P42/nmc ZrO2(100), distorted by relaxation, on P42/mnm IrO2(100) by r2SCAN+rVV10 (remark: this method missed its lab check) → electronic permittivity of the film along the normal 5.26
IrSbS (space group Pca21) by r2SCAN+SOC (remark: The undoped crystal's own electrons and holes change the coefficient by 10 μV/K or more up to 10¹⁸ per cm³ at 900 K, and the second set's often at heavier doping and lower temperature too. Those values hang on the gap, and on giving electrons and holes the same relaxation time. r2SCAN usually makes a gap too narrow. HSE06 gives these bands a gap of 1.79 eV) → undoped conductivity over relaxation time (900 K) 0.0038 ×10¹⁸ per Ω m s
AgCu8 (space group I4/mmm), +2.4% biaxial strain in the (001) plane, other dimensions held by PBEsol → energy relative to the unstrained cell 13.07 meV/atom, mean in-plane stress, positive in tension 7.007 GPa
InWTi2 (space group P4/mmm) by r²SCAN → resistivity times mean free path, ρλ (in the basal plane) 15.16 10⁻¹⁶ Ω m², resistivity times mean free path, ρλ (along c) 14.43 10⁻¹⁶ Ω m²
ZnSi2P3 (space group Imm2) by r²SCAN → colour CIELAB (L*) 61, colour CIELAB (a*) 2, colour CIELAB (b*) -3, colour CIELAB (C*) 4
NiBaO2 (space group Cmcm) by r2SCAN+U → energy of formation -2.01 eV per atom
wurtz-kesterite ZnCu2SiS4, substitutional nitrogen on the sulfur site, site 2a at 0.16 0.17 0.5, in the growth that favours it most by r2SCAN with HSE06 band edges (remark: further charges may be stable) → formation energy with Fermi level in mid gap 1.68 eV
cubic antiperovskite PbSr3O, positive charge carriers (holes) by HSE06+SOC → Seebeck coefficient at 300 K (doping 1e+18 per cm³) 92 μV/K, Seebeck coefficient at 300 K (doping 1e+19 per cm³) 127 μV/K, Seebeck coefficient at 300 K (doping 1e+20 per cm³) 36 μV/K